We ran r2SCAN + SOC on cubic NaMgRhH6 (F-43m, cubic) and found that its valence-band spin splitting is 4 meV and its conduction-band spin splitting is 0.00 meV.
When triclinic C12H10F3N3O (P-1, triclinic) is calculated with r2SCAN + SOC, the valence-band spin splitting is 0.00 meV, the coefficient α of the SOC-induced valence-band spin splitting is 0.00 eV Å, the conduction-band spin splitting is 0.00 meV and the SOC-induced spin-splitting parameter α (conduction band) is 0.00 eV Å.